Task: estimate the r2SCAN result for Pd3Pt2 (space group I4/mmm, no. 139).
Answer: unit-cell volume 150.9 Å³ and number of formula units Z 2

Task: estimate the SevenNet-l3i5 (machine-learned potential) result for AuCu2Sn (space group Ama2) (remark: doubtful: it relaxed to a cell whose proportions differ from the given one's by over 8%).
Answer: conventional cell volume (Z = 4) 269.2 Å³

Task: estimate the r2SCAN result for Sc2BeSi3 (space group P6/mmm).
Answer: unit cell volume (12 atoms) 188.0 Å³ and volume per atom 15.67 Å³

Q: What does r²SCAN+D3 give for Cs2ScSbTe4 (space group P2/m, no. 10)?
A: The conventional cell volume (8 atoms) is 298.2 Å³ and the volume per atom is 37.27 Å³.

Task: estimate the r²SCAN+rVV10 result for Sr2AlO3I (space group P4/nmm, no. 129).
Answer: volume of the conventional unit cell (14 atoms) 244.7 Å³

Task: estimate the r²SCAN+rVV10 result for NbTiW4CN5 (space group Pm, no. 6).
Answer: unit cell volume 121.7 Å³, number of atoms in the cell 12 and volume per atom 10.14 Å³

Q: What does r2SCAN give for V3W (space group Immm, no. 71)?
A: The unit-cell volume (Z = 2) is 111.3 Å³.

Task: estimate the r2SCAN result for RuMoCN (space group P6_3mc, no. 186).
Answer: conventional cell volume 82.91 Å³ and number of atoms in the cell 8